Calculated properties

r2SCAN+U fit to orders, mean field gives Fe₃VO₆ (iron vanadium oxide) (R3̄, #148) (transition: Curie) a mean-field Curie temperature from energy mapping of 920 K.

r2SCAN+U fit to orders, mean field gives Cs3CrF5 (P4/mbm) (transition: Curie) a mean-field Curie temperature from energy mapping of 100 K.

r2SCAN+rVV10 fit to orders, mean field predicts that Ba2Ca3Gd2Te8 (P2) (transition: Curie) has a mean-field Curie temperature from energy mapping of 20 K.